Computed values

monoclinic SCl2 (space group P21) / r2SCAN+D4 / conventional cell volume 172.1 Å³ / number of atoms in the cell 6
orthorhombic ordered LaAl1.5In0.5 (space group Pmm2) / GGA-PBEsol / conventional cell volume (6 atoms) 145.8 Å³
tetragonal ordered Ta1.5Nb0.5Cr (space group P4/mmm) / HSE / conventional cell volume 94.74 Å³ / number of atoms in the cell 6
Sc6InN7 (space group R-3m) / PET-OMat-S (machine-learned potential) / conventional cell volume (hexagonal axes, Z = 3) 493.2 Å³
orthorhombic Al3Cu (space group Cmmm) / GGA-PBEsol / conventional cell volume 116.9 Å³ / number of atoms in the cell 8
HfPtSSe3 (space group Pm) / HSE06+D3 / conventional cell volume (Z = 1) 134.9 Å³
TiS2 (space group P-3m1) / PBE+D3(BJ) / conventional cell volume (3 atoms) 53.86 Å³
hexagonal ordered InSe0.5S0.5 (space group P-6m2) / PET-OMAD-S+D3(BJ) (machine-learned potential) / conventional cell volume 208.7 Å³ / number of atoms in the cell 8